Q: What does r2SCAN+rVV10 give for C30H22N8O2 (space group No. 2)?
A: The bulk modulus is 14 GPa.

Task: estimate the HSE06 hybrid DFT result for 2H-copper aluminum oxide.
Answer: mean electron effective mass 0.67 m_e

Task: estimate the r2SCAN+rVV10 result for HfSSe/SnS bilayer.
Answer: binding energy 17.31 meV/Å², spacing 3.345 Å and interface dipole 0.226 eV

Task: estimate the BLYP result for Ca2Ga3Zn (space group No. 8).
Answer: density of states within about 0.2 eV of the Fermi level 0.339 states/eV per atom

Task: estimate the HSE06 hybrid DFT result for the (001) surface of ordered MgSe0.8S0.2 (space group No. 71) (top layer a half layer of MgSe, then MgSe, from the bulk band edges).
Answer: surface ionization energy 5.62 eV

Q: What does SCAN+rVV10 give for Mo2GaC (space group No. 187)?
A: The formation energy is -0.06 eV/atom.

Q: What does r2SCAN meta-GGA give for a neutral Gd vacancy in GdGaO3 (space group Pnma) (Gd-rich)?
A: The unrelaxed formation energy is 15.15 eV and the change of net moment is 6 μB.

Q: What does r2SCAN with HSE06 band edges give for a V_Nb center in Sr2GaNbO6 (space group No. 87)?
A: The transition level above valence band (+3/+2) is 1.17 eV, the transition level below conduction band (+3/+2) is 3.79 eV, the transition level above valence band (-1/-5) is 1.90 eV and the transition level below conduction band (-1/-5) is 3.06 eV.

Task: estimate the r2SCAN meta-GGA result for Tm2Al3Si2 (space group No. 12).
Answer: interband ε2 (0.5 eV) 35, interband ε2 (0.75 eV) 33, interband ε2 (1 eV) 32, interband ε2 (1.25 eV) 30, interband ε2 (1.5 eV) 30 and interband ε2 (2 eV) 29

Q: What does r2SCAN meta-GGA give for Mn2AlGe2 (space group No. 64)?
A: The net magnetic moment is 1.01 μB/atom.

Q: What does r2SCAN+rVV10 with HSE06 band edges give for the Fm-3m TiN (100)/P-3m1 Ba3MgNb2O9 (01-11) interface (remark: this method failed a lab check: a barrier's change between two metals on one substrate)?
A: The electron barrier is 0.601 eV and the hole barrier is 3.66 eV.

Q: What does r2SCAN+U give for Na2CrCl4 (space group No. 14)?
A: The rms displacement at 298 K (Na, a) is 0.153 Å, the rms displacement at 298 K (Na, b) is 0.206 Å, the rms displacement at 298 K (Na, c) is 0.156 Å, the rms displacement at 298 K (Cr, a) is 0.135 Å, the rms displacement at 298 K (Cr, b) is 0.118 Å and the rms displacement at 298 K (Cr, c) is 0.135 Å.

Task: estimate the r2SCAN meta-GGA result for Li3Si9B36C (space group No. 160).
Answer: interband ε2 (0.5 eV) 21, interband ε2 (0.75 eV) 11, interband ε2 (1 eV) 7.7, interband ε2 (1.25 eV) 4.4, interband ε2 (1.5 eV) 2.9 and interband ε2 (2 eV) 2.0

Q: What does r2SCAN+rVV10 give for Fr2KEuBr6 (space group Fm-3m)?
A: The calculated least direct gap is 0.40 eV and the calculated band gap with spin-orbit coupling is 0.19 eV.

Task: estimate the r2SCAN meta-GGA result for the (11-21) surface of SmAgSi (space group No. 189) (top layer 2 Si, then 2 Sm and, on the other side, top layer AgSi, then Sm).
Answer: mean surface energy 1.21 J/m² and mean tensile surface stress averaged over directions 1.0 N/m

Task: estimate the r2SCAN+rVV10 result for amorphous Si15As5Te50S30 (remark: a learned potential made the glass; the alloy has partly unmixed).
Answer: static dielectric constant 19.9

Q: What does r2SCAN meta-GGA give for the (100) surface of La23PdO24(O2)12 (space group No. 6) (remark: may be polar)?
A: The surface energy is 0.86 J/m2.

Task: estimate the r2SCAN meta-GGA result for La2Ir5Ga4 (space group No. 69).
Answer: nearest neighbours (Ir–Ga) 2.45 Å and nearest neighbours (La–Ga) 3.25 Å

Task: estimate the DFT (PBEsol) result for LiTaOsGe (space group F-43m).
Answer: mean electron effective mass 0.36 m_e

Q: What does r2SCAN meta-GGA give for boron nitride (space group No. 38)?
A: The density is 2.59 g/cm³ and the cohesive energy is 6.71 eV/atom.
In the lab, BN (phase not stated) shows a density of 2.18 g/cm³ (polycrystal, pyrolytic BN, zero porosity). In the lab, BN (zincblende, F-43m) shows a cohesive energy of 6.7 eV per atom.

Task: estimate the r2SCAN+rVV10 result for ScSbTe3 (space group No. 160) (temperature: 300).
Answer: lattice thermal conductivity in its best direction at 300 K by the Boltzmann equation in r2SCAN 3.51 W/(m K), mean lattice thermal conductivity with one isotope of each element at 300 K by the Boltzmann equation in r2SCAN 2.81 W/(m K), share of the heat-carrying phonons' scattering that is by four-phonon collisions at 300 K by the Boltzmann equation in r2SCAN 8.3 %, free path beyond which half of the heat is carried at 300 K by the Boltzmann equation in r2SCAN 28.6 nm, lattice thermal conductivity along a at 300 K by the Boltzmann equation in r2SCAN 3.51 W/(m K) and lattice thermal conductivity along b at 300 K by the Boltzmann equation in r2SCAN 3.51 W/(m K)

Task: estimate the DFT-LDA result for YSCl (space group No. 59) (remark: doubtful).
Answer: hole mass (harmonic mean over directions) 0.481 m_e

Q: What does r2SCAN+rVV10 give for Pt (001) on NiGe (011) (MnP structure) (remark: this method failed its lab check)?
A: The work of separation is 3.66 J/m², the work of adhesion (at most twice the metal's surface energy) is 3.66 J/m² and the contact angle is 62 degrees.

Q: What does r2SCAN meta-GGA give for VCoCd2 (space group No. 123)?
A: The calculated band gap is 0.00 eV.